First-principles data

We ran r²SCAN+rVV10 on Sb2O3 (Pmn21) and found that its E_form is -1.43 eV atom⁻¹. In experiments on Sb2O3 (II, octahedral, Fd-3m), the formation enthalpy is -166.6 kcal/mol, or -1.445 eV/atom (298 K).
We ran anisotropic Eliashberg theory in r²SCAN on BeCoNb4 (P4/mcc) and found that its Tc (anisotropic Eliashberg, r2SCAN) is 11.6 K.